DFT results

Crystal & Symmetry & Functional & Theoretical least direct gap [eV] \\
\hline
RaBiCuS$_3$ & Cmcm, No. 63 & r2SCAN & 1.68 \\